DFT results

Crystal & Space group & Case & Method & Isotropic average of the lattice thermal conductivity κl at 300 K from MLP-based BTE calculations [W m-1 K-1] & Maximum directional lattice thermal conductivity κ_lat at T = 300 K (BTE with MLIP force constants) [W m-1 K-1] & κL along the lowest-κ direction at 300 K (MLIP, BTE) [W m-1 K-1] & κL,max/κL,min at 300 K (MLIP, BTE) & κL,avg (300 K, isotopically pure, BTE, MLIP) [W m-1 K-1] & Mode-averaged relative phonon linewidth ⟨Γ/ω⟩ (MLFF + BTE, 300 K) [%] \\
\hline
Ba2P7Br & P21/m & temperature: 300 & Boltzmann equation in PET-OMAD, on a structure that the potential relaxed and DFT didn't & 0.82 & 0.87 & 0.79 & 1.10 & 0.83 & 2.7 \\